Computed values

- TiSbSe3 (Pnma): r2SCAN+rVV10 μ_Ti 0.78 μB, μ_Sb 0.03 μB
- D019 Co3Pt (P6_3/mmc, hexagonal): DFT (r2SCAN) CIELAB lightness L* 87, a* value -1, CIELAB b* 2, C*ab 2
- PdBr2 (R-3): strained cells' levels (r2SCAN, without spin-orbit coupling) deformation potential Ξ of the conduction band 0.4 eV
- CuCrTiS4 (Cm): r2SCAN shifted to the HSE06 gap index of refraction at 589 nm along a principal axis tilted 28° from a 2.92, index of refraction at 589 nm for light polarized 56° from the c-axis 3.20, b-axis refractive index at 589 nm 3.16